r2SCAN meta-GGA run on Pd8CuAl2 [C2/m, #12] finished: plasma energy ħω_p = 4.82 eV, root mean square (RMS) electron velocity on the Fermi surface = 5.93 ×10⁵ m/s, product of resistivity and mean free path = 13.9 ×10⁻¹⁶ Ω m², min. plasma freq. = 4.08 eV, ω_p,max = 5.22 eV, resistivity × MFP along the best axis = 12.3 ×10⁻¹⁶ Ω m²
r²SCAN+rVV10 run on RbCd4AsP2 [R-3m] finished: hull distance = 0.0 meV/atom, energy of cohesion = 2.34 eV/atom, ρ = 5.47 g/cc
r2SCAN meta-GGA run on Mg6Ir2Zn [P42/mnm, #136] finished: heat of formation = -0.27 eV/atom
r²SCAN + spin-orbit coupling run on scandium phosphate [P63mc, #186] finished: valence-band spin splitting = 0.00 meV, conduction-band spin splitting = 0.00 meV
PBEsol+DMFT run on Co3PtNi3 [P63/m, #176], (0001) facet, 10.2 Å film finished: theoretical bandgap energy = 0.00 eV
MS2 run on CuAu-I ordered InGaAs2 finished: atomic volume = 25.3 Å³/atom
r²SCAN+rVV10 run on CsS4 [Pbcm, #57] finished: bulk modulus B_0 = 15 GPa
HSE06 hybrid DFT run on GeClF [Pnma, #62] finished: theoretical bandgap energy = 3.90 eV
r²SCAN+rVV10 run on copper germanium telluride [Imm2, #44], (011) facet, Cu termination above Te finished: workfunction = 4.18 eV
r2SCAN meta-GGA run on MgWRu2 [Fm-3m, #225] finished: number of electrons in occupied 5d states per W atom = 4.8, centre of gravity of the occupied W 5d states with respect to the Fermi energy = -3.63 eV, number of electrons in occupied 4d states per Ru atom = 7.5, centre of gravity of the occupied Ru 4d states with respect to the Fermi energy = -2.98 eV
r2SCAN meta-GGA run on Sr3Al2 [Cmmm] finished: theoretical bandgap energy = 0.00 eV
r²SCAN + spin-orbit coupling run on Rb3YAc2S6 [C2/m] finished: valence-band spin splitting = 0.00 meV, k-linear spin-splitting coefficient of the valence band = 0.00 eV Å, conduction-band spin splitting = 0.00 meV, conduction band spin splitting parameter α_c = 0.00 eV Å